When AgMgLaGe₂ (space group #119) is calculated with r2SCAN, the interband ε_2 averaged over 800–2500 nm is 19. We ran r2SCAN+rVV10 on C₁₂H₁₄N₂OS (space group #2) and found that its mean atomic volume is 9 A^3/atom. When mullite-type Mn₂BiO₅ is calculated with r2SCAN+U, the largest spin magnetic moment in an atom-centered sphere is 3.30 Bohr magnetons and the min E(other magnetic orders) − min E(altermagnetic orders) is -3.4 meV per magnetic atom. We ran HSE06 on TiMnTeO₆ (space group #163) and found that its high-frequency dielectric constant is 4.26, its optical refractive index is 2.06, its birefringence Δn is 0.281, its below-gap reflectance is 0.120 and its electronic polarizability α_e is 13.1 Å³ per formula unit. When PtV₆Ge (space group #200) is calculated with r2SCAN, the largest spin magnetic moment in an atom-centered sphere is 0.54 Bohr magnetons. When ordered Mg₀.₅Zn₂.₅Pd₂ (space group #123) is calculated with r2SCAN, the ρλ along the worst axis is 17.5 ×10⁻¹⁶ Ω m². We ran r2SCAN on the (101̄0) surface of AlSrSiH (space group #156) (Sr termination above Si, from the bulk band edges) and found that its surface electron affinity χ is 1.4 eV. When Ir₄Zr₃ (space group #148) is calculated with r2SCAN, the wavelength of the reflectance dip is 440 nm and the reflectivity at the bottom of the spectral dip is 49 %. We ran r2SCAN on the (112̄1) surface of GaNiHf (space group #189) (2 Ni termination above 2 Hf) and found that its vacuum work function is 4.2 eV. We ran r2SCAN+D4+SOC on C₁₀H₁₀O₄Te₂ (space group #2) and found that its m_e* is 1.40 m₀. When SnZnLa₂ (space group #123) is calculated with r2SCAN, the bare conduction-electron plasma energy E_p is 2.98 eV, the minimum unscreened ħω_p over polarizations is 2.89 eV, the lowest volume plasmon energy E_p is 12.11 eV, the quasi-static Q_LSPR (−ε_1/ε_2) at 633 nm is 0.18, the absorptance averaged over the solar spectrum in the opaque limit is 42 % and the luminous transmittance T_lum for a 10 nm thin film is 26 %. We ran r2SCAN on Zr3SiC (space group Cmcm) and found that its calculated density is 6.04 g/cm3, its signed distance to the hull of all other phases (positive above) is 29 meV per atom, its E_coh per atom is 6.75 eV atom⁻¹ and its D(E_F) is 0.52 per eV per atom. We ran r2SCAN on Pd₅Zr₄Mg (space group #123) and found that its shear modulus G is 16.8 GPa, its Young's modulus is 48.3 GPa, its Poisson ratio is 0.44, its calculated density is 8.45 g/cm3, its K is 121 GPa and its universal anisotropy index (5G_V/G_R + K_V/K_R − 6) is 12. We ran r2SCAN on Zn4SSe3 (space group P3m1) (at 4.5 GPa) and found that its lowest optical-branch frequency at the BZ center (negative for an imaginary mode) is 42.16 1/cm. We ran r2SCAN+rVV10 on PrK₂Cl₅ (space group #62) (evaluated at temperature T = 300 K) and found that its a-axis lattice thermal conductivity of a single 100 nm grain is 0.61 W m⁻¹ K⁻¹, its lattice thermal conductivity κ_L of an individual 100 nm crystallite along the b axis is 0.88 W m⁻¹ K⁻¹ and its lattice thermal conductivity κ_L of an individual 100 nm crystallite along the c axis is 0.63 W m⁻¹ K⁻¹. When CuPt₁₂Ni₆ (space group #148) is calculated with r2SCAN, the shortest Ni–Pt distance is 2.62 angstrom and the shortest Pt–Cu distance is 2.72 angstrom.